Simulation summary

crystal, space group, case, functional, remark, result
monoclinic Cd₈Se₅Te₃, "Pm, #6", "Sb at the Se position (site 1 of 5), site fraction 1/10", AM05, doubtful: it includes the strain energy of another functional's geometry, substitution energy 2.06 eV
hexagonal SrPdAu₄, "P6̄m2, #187", -, DFT (r2SCAN), -, shortest Au–Au bond length 2.78 angstrom; nearest-neighbour Pd–Au distance 2.79 angstrom; nearest-neighbour Sr–Pd distance 3.24 angstrom
rhombohedral MnZrO₃, "R3̄, #148", -, r²SCAN+U shifted to the HSE06 gap, -, RI (long-wavelength limit) 2.05; electronic contribution to the dielectric constant 4.19; refractive index at 589 nm 2.09; birefringence in the long-wavelength limit 0.088; Δn(589 nm) 0.094; Abbe number 32
orthorhombic BaNb₂O₆, "Pbam, #55", "Cl at the O position, Wyckoff site 4h, x = 0.2, y = 0.54, z = 0.5", hybrid DFT (HSE06), further charges may be stable, E(+/0) - E_VBM 3.66 eV; donor ionization energy (+/0) 0.41 eV
orthorhombic K₂TeCl₅, "Cmcm, #63", -, r²SCAN+rVV10, -, average QTAIM atomic volume of K 21.5 Å³; average QTAIM atomic volume of Te 22.4 Å³; average QTAIM atomic volume of Cl 34.7 Å³
cubic MgRh₂Ge, "Fm3̄m, #225", -, DFT (r2SCAN), -, ⟨q_Bader⟩(Mg) 1.62 e; ⟨q_Bader⟩(Rh) -0.91 e; ⟨q_Bader⟩(Ge) 0.21 e
Ni2PtGa, P4/mmm, -, DFT (r2SCAN), -, K0 212 GPa
Ca3Cu2Ga9, Immm, -, DFT (r2SCAN), -, N_3d(EF) of Ca in states/(eV·Ca atom) 0.21; N_3d(EF) of Cu in states/(eV·Cu atom) 0.064; N_4s(EF) of Ga in states/(eV·Ga atom) 0.039; N_4p(EF) of Ga in states/(eV·Ga atom) 0.16
tetragonal Sr₂AcCoO₅, "I4/mcm, #140", -, r²SCAN+U, -, magnetic transition temperature (MFA) 9.5 K; Curie–Weiss θ -10 K; spin-wave bandwidth 1.3 meV; fastest spin-wave speed 1.0 km/s; spin-wave velocity along the slowest direction 0.13 km/s
Pb2Sn4S4TeSe, Cm, 2 + 2 superlattice, DFT (PBEsol), -, hole effective mass (harmonic mean over directions) 0.303 m_0
Ru2ZnSb, Fm-3m, -, DFT (r2SCAN), -, unscreened plasma energy of the conduction electrons 6.21 eV; lowest-energy plasmon 4.42 eV; extent of the optically clear region above the plasmon energy 0.00 eV; solar absorptivity of the opaque material 45 %; daylight transmission at 10 nm thickness 23 %; interband ε2 averaged over 800–2500 nm 6.6
monoclinic Li₂TcGaH₆, "Cm, #8", -, DFT (r2SCAN), -, calculated bandgap 2.51 eV
trigonal SrZn₂As₂, "P3̄m1, #164", "(101̄1) slab, Zn termination above As, from the bulk band edges", hybrid DFT (HSE06), -, surface EA 2.74 eV
monoclinic Ag₃RhF₆, "P2₁/c, #14", -, DFT (r2SCAN), -, calculated direct band gap 1.37 eV
monoclinic Zr₂NiSn, "P2₁/m, #11", -, DFT (r2SCAN), -, worst-axis ρ0λ 25.5 ×10⁻¹⁶ Ω m²
CoNiCu3, Imm2, -, DFT (r2SCAN), -, net spin moment 0.43 Bohr magnetons per atom